Computed values

According to HSE12s, calcium hexafluoroplumbate (CaPbF6) (R-3) has a calculated direct band gap of 6.459 eV. At the r2SCAN level, Tl3Ga9O2S13 (P-6) shows a per-axis rms displacement of Tl atoms from equilibrium at 0 K of 0.057 Å, a per-axis rms displacement of Ga atoms from equilibrium at 0 K of 0.044 Å, a per-axis rms displacement of O atoms from equilibrium at 0 K of 0.060 Å and a per-axis rms displacement of S atoms from equilibrium at 0 K of 0.057 Å. According to r2SCAN, CuNiAsS2 (Cmc21) has a formation energy from the elements of -0.35 eV atom⁻¹. At the LAK level, Hf3Zn2Ga (P4/mmm) shows a density of states N(E) averaged over approximately EF ± 0.2 eV of 0.523 states/eV per atom. According to r2SCAN, Pb3Sc4O12 (R3) has a calculated minimum direct band gap of 1.64 eV. According to r2SCAN, V4Mn3Fe (Pmmm) has a real part of the dielectric constant at a wavelength of 633 nm of 6.8 and an imaginary permittivity ε″ at 633 nm of 19. According to r²SCAN+rVV10, Ag2InAlSe4 (I-4) has a shear modulus G of 13.6 GPa, a modulus of elasticity in tension of 37.9 GPa, a lateral contraction ratio ν of 0.39, a density ρ of 5.40 g/cm3, a K of 56.7 GPa and a universal elastic anisotropy index of 0.69. At the r2SCAN level, SmTl (Pm-3m) shows a CIELAB lightness of 83, a CIE 1976 a* coordinate of -1, a b* coordinate in CIELAB colour space of 2 and a colour coordinate C* (CIELAB) of 2. According to r2SCAN, LaBiO4 (lanthanum bismuth oxide) (C2/c) (at 300 K) has a single-grain lattice thermal conductivity κl (a axis, 100 nm grain) of 3.8 W/m·K, an intragrain lattice thermal conductivity along b for a grain size of 100 nm of 2.5 W/m·K and a grain-interior phonon thermal conductivity parallel to c at 100 nm grain size of 3.4 W/m·K. At the AM05 level, WC-type ZrSe (P-6m2) shows a lowest optical-branch frequency at the BZ center (negative for an imaginary mode) of 238.6 1/cm. At the r²SCAN+rVV10 level, K3Gd3P4S16 (C2/c) shows a conduction-band effective mass of 13.00 mₑ. According to dielectric-dependent PBE0, the interface between amorphous Hf0.8Mg0.2O1.8 and GaN (remark: a learned potential made the glass) has a calculated band-gap energy of the gate insulator of 6.188 eV. According to r²SCAN+rVV10, amorphous Ga28Te66Se6 (remark: a learned potential made the glass) has a specific heat capacity in the harmonic approximation at 100 K of 0.179 J/(g K), a specific heat capacity in the harmonic approximation at 150 K of 0.203 J/(g K), a specific heat capacity in the harmonic approximation at 200 K of 0.214 J/(g K), a specific heat capacity in the harmonic approximation at 250 K of 0.219 J/(g K), a specific heat capacity in the harmonic approximation at 300 K of 0.222 J/(g K) and a specific heat capacity in the harmonic approximation at 400 K of 0.226 J/(g K). According to PBEsol+DMFT, HNiS2 (Pmn21) has a largest long-lived d-shell local moment in the paramagnetic state of 0.101 μ_B, a max. d-shell μ_inst of 1.096 μ_B and a mass enhancement factor of 1.216. According to r2SCAN, Li2InBS4 (I-4) has a lowest optical-branch frequency at the BZ center (negative for an imaginary mode) of 114.2 1/cm, a ⟨ε∞⟩ of 4.876, a n∞ (orientational average) of 2.208 and a double refraction (ne − no) of 0.074. According to r2SCAN, a neutral nitrogen vacancy defect (Vac_N) in Ti4ZnN2 (titanium zinc nitride) (P6_3/mmc) (N-rich) has a formation energy of 4.64 eV. According to r2SCAN, intermetallic Sc5Ru4Ir (P4/mmm) has a DOS(EF) of 0.59 per eV per atom. According to PET-OMat-S (machine-learned potential), ReFePt (P3m1) (remark: not the ground state) has a lowest optical-branch frequency at the BZ center (negative for an imaginary mode) of 72.77 1/cm. At the r²SCAN+rVV10 level, KLu2CuSe4 (potassium lutetium copper selenide) (Cmcm) shows an atomic volume of 24.2 A^3/atom. At the r2SCAN level, intermetallic CaIr2In9 (P6/mmm) shows a principal component of the electric field gradient at the calcium site of -0.32 ×10²¹ V/m², an electric field gradient asymmetry η at the calcium nucleus of 0.00, a magnitude of CQ(Ca) of 0.319 MHz and a highest-frequency Ca NQR line of 0.068 MHz. According to HSE06, a random solid solution of Al1.875Lu0.125O3 (R-3c) has a calculated energy gap including spin-orbit interaction of 7.28 eV, a calculated bandgap bowing coefficient b of 6.86 eV and a band gap bowing with SOC of 11.34 eV. According to r2SCAN, B2 RuGa (Pm-3m) has a density ρ of 10.52 g/cm3, a cohesive energy of 4.88 eV atom⁻¹ and an electronic density of states at the Fermi level N(EF) of 0.881 per eV per atom. According to r²SCAN+U, Li6CrCl8 (lithium chromium chloride) (I4/mmm) has an electron DOS effective mass of 3.1 mₑ, an effective conduction band density of states (300 K) of 1.4e+20 cm^-3, a separation between the lowest conduction band and the next one of the same spin of 4.02 eV, an energy separation to the opposite-spin conduction band minimum of 2.05 eV, a hole effective mass of 4.2 mₑ and a valence-band density-of-states effective mass of 2.4 mₑ. According to r²SCAN with spin–orbit coupling, Cu2InGaTe2Se2 (C2) (remark: The undoped crystal's own electrons and holes change the coefficient by 10 μV/K or more up to 10¹⁹ per cm³ at 600 K and up to 10¹⁹ at 900 K, and the second set's often at heavier doping and lower temperature too. Those values, of which some even have their sign reversed, hang on the gap, and on giving electrons and holes the same relaxation time. r2SCAN usually makes a gap too narrow. HSE06 gives these bands a gap of 0.84 eV) has a relaxation-time-normalized conductivity at 300 K (undoped, third-highest principal value) of 0.0047 ×10¹⁸ per Ω m s, a relaxation-time-normalized conductivity at 600 K (undoped, third-highest principal value) of 0.18 ×10¹⁸ per Ω m s and a relaxation-time-normalized conductivity at 900 K (undoped, third-highest principal value) of 0.73 ×10¹⁸ per Ω m s.